tetragonal MgGa2S4 in I-4
functional: r2SCAN
remark: signs depend on the cell's orientation
electronic EO coefficient r41^el: 1.91 pm/V
electronic EO coefficient r63^el: 2.01 pm/V
electronic EO coefficient r13^el: 0.28 pm/V
electronic EO coefficient r51^el: 0.27 pm/V

tetragonal Mg2InTaN4 in I-42m
functional: r2SCAN
remark: signs depend on the cell's orientation
electronic EO coefficient r41^el: 1.30 pm/V
electronic EO coefficient r63^el: 1.11 pm/V